| Compound | Symmetry | System | Method | Relative energy vs. the Cm ordering with 33% heteroatomic pairs [meV atom⁻¹] |
|---|---|---|---|---|
| Sr3Au2Sn3Pb | P1 | Cm order with 67% unlike pairs | PET-OMAD-S (machine-learned potential) | -6.599 |